First-principles data

Calculations on LiHSe (Amm2) with r2SCAN+rVV10 yield a unit-cell volume (6 atoms) of 106.0 Å³.
Calculations on body-centered cubic Nb with RPBE yield a unit cell volume of 36.76 Å³ and a number of atoms in the cell of 2.
Calculations on B1 CdSe with TPSS yield a volume of the unit cell of 186.9 Å³ and a number of atoms in the cell of 8.
Calculations on MgZnO2 (R3m) with PBE yield a cell volume (hexagonal axes, 12 atoms) of 148.8 Å³ and a volume per atom of 12.40 Å³.
With PBE, we obtain for Li2YBiS4 (R-3m) a cell volume (hexagonal axes) of 505.7 Å³ and a number of atoms in the cell of 24.
With r2SCAN, we obtain for Al5Si5C6N4 (P3m1) a volume of the unit cell (20 atoms) of 210.8 Å³ and a volume per atom of 10.54 Å³.
Calculations on Pt2SeS (Fmmm) with LDA yield a cell volume V of 617.6 Å³ and a number of formula units Z of 8.
Calculations on HgAg2SiSe4 (Pmn2_1) with PET-MAD-S 1.6 (machine-learned potential) yield a unit-cell volume (Z = 2) of 413.3 Å³.
Calculations on VNb2Ta2N5 (C2/m) with PBEsol yield a unit-cell volume (20 atoms) of 203.3 Å³.
Calculations on ullmannite-type BiIrTe with HSE06 yield a cell volume of 277.7 Å³ and a number of formula units Z of 4.
Calculations on NbTiB2 (Pm) with rev-vdW-DF2 yield a cell volume (Z = 1) of 43.83 Å³.
With r2SCAN, we obtain for In4LaCa2Sr (R-3m) a unit cell volume (hexagonal axes, 24 atoms) of 726.2 Å³.
With optB88-vdW, we obtain for Bi2Ba4O (I4mm) a unit cell volume of 546.6 Å³ and a number of formula units Z of 2.
Calculations on V2TiH6 (I4/mmm) with PBEsol yield a volume of the unit cell of 113.6 Å³, a number of atoms in the cell of 18 and a volume per atom of 6.310 Å³.
With r2SCAN, we obtain for GaSc2YN4 (R3m) a cell volume V (hexagonal axes, 24 atoms) of 281.3 Å³ and a volume per atom of 11.72 Å³.
Calculations on HfGeSiS6 (P2) with MACE-MPA-0 (machine-learned potential) yield a cell volume V (9 atoms) of 291.0 Å³.
Calculations on AuCuMg8O10 (P4/m) with r2SCAN yield a unit cell volume (Z = 1) of 194.7 Å³.
Calculations on RhTl3 (P42/mnm) with r2SCAN yield a cell volume V of 393.4 Å³, a number of atoms in the cell of 16 and a volume per atom of 24.59 Å³.
Calculations on Al5Mg (Amm2) with r2SCAN yield a unit cell volume (Z = 2) of 202.7 Å³.
With EAM (force field), we obtain for Ni3Pd2Co2 (R3m) a volume of the unit cell (hexagonal axes, Z = 3) of 258.4 Å³.
Calculations on R8 Ge (R-3) with PBEsol yield a volume of the conventional unit cell (hexagonal axes) of 493.8 Å³ and a number of atoms in the cell of 24.
With r2SCAN, we obtain for RuHf6Sb2 (P-62m) a cell volume V of 188.8 Å³ and a number of formula units Z of 1.
With r2SCAN+rVV10, we obtain for Ni2Te (P4/nmm) a unit-cell volume of 87.24 Å³ and a number of atoms in the cell of 6.
Calculations on chalcopyrite GaCuSe2 (I-42d) with r2SCAN yield a unit cell volume of 349.4 Å³ and a number of formula units Z of 4.
Calculations on TiO2(B) with PBE yield a conventional cell volume (24 atoms) of 293.1 Å³.
With MEAM (force field), we obtain for Ni4Pt7 (P-1) a unit cell volume of 150.2 Å³, a number of atoms in the cell of 11 and a volume per atom of 13.66 Å³.
With PBE, we obtain for ordered Zr0.5Ti0.5O2 (P2/c) a unit cell volume (12 atoms) of 158.3 Å³.
Calculations on IrAu3 (Pm-3m) with r2SCAN-L yield a unit cell volume of 68.32 Å³ and a number of atoms in the cell of 4.
With MACE-MPA-0 (machine-learned potential), we obtain for AlN (F-43m) a unit cell volume of 85.68 Å³, a number of atoms in the cell of 8 and a volume per atom of 10.71 Å³.
Calculations on ScSeF (P4/nmm) with PBEsol yield a cell volume of 88.42 Å³, a number of atoms in the cell of 6 and a volume per atom of 14.74 Å³.
With PBEsol, we obtain for CdMgSe2 (R-3m) a unit-cell volume (hexagonal axes) of 256.6 Å³, a number of formula units Z of 3 and a volume per atom of 21.38 Å³.
With r2SCAN, we obtain for PuCl3 (P6_3/m) a unit cell volume (8 atoms) of 203.8 Å³.